{"formula": "Ta2Si", "sg": "I4/mcm, #140", "xc": "MACE-MPA-0 (machine-learned potential)", "formation energy per atom [eV per atom]": -0.6, "lab value": "formation enthalpy -30 kcal/mol (298 K)"}
{"formula": "GaPSe3S", "sg": "P1, #1", "xc": "r2SCAN+rVV10", "formation energy per atom [eV per atom]": -0.4}
{"formula": "RbKHgO", "sg": "Imm2", "xc": "r2SCAN+rVV10", "formation energy per atom [eV per atom]": -0.8}
{"formula": "SbInO3", "sg": "R3c, #161", "xc": "MACE-MPA-0 (machine-learned potential)", "formation energy per atom [eV per atom]": -1.5}
{"formula": "Fe4N", "sg": "Cmce, #64", "xc": "GGA-PBEsol", "formation energy per atom [eV per atom]": -0.1, "lab value": "Fe4N (γ', Pm-3m): formation enthalpy -11.1 kJ/mol, or -0.023 eV/atom (298 K)"}
{"formula": "Cu5NiSc6O13", "sg": "P-6m2", "xc": "r2SCAN+U", "formation energy per atom [eV per atom]": -2.6}
{"formula": "Ge2ZrSnO6", "sg": "P4/mmm, #123", "xc": "GGA-PBEsol", "formation energy per atom [eV per atom]": -1.6}
{"formula": "ordered TiS1.25Te0.75", "sg": "Pm, #6", "xc": "MS-PBEl", "remark": "doubtful: it includes the strain energy of another functional's geometry", "formation energy per atom [eV per atom]": -1.1}
{"formula": "AgCu2Ga", "sg": "P-6m2, #187", "xc": "PET-OMAD-S (machine-learned potential)", "formation energy per atom [eV per atom]": 0.0}
{"formula": "TiPt2Zn2", "sg": "Cmmm, #65", "xc": "r²SCAN", "formation energy per atom [eV per atom]": -0.7}
{"formula": "RbBeCl3", "sg": "Cmc21", "xc": "MS2", "remark": "doubtful: it includes the strain energy of another functional's geometry", "formation energy per atom [eV per atom]": -1.8}
{"formula": "Fe2Rh3Ir5", "sg": "C2/m, #12", "xc": "r²SCAN", "formation energy per atom [eV per atom]": -0.1}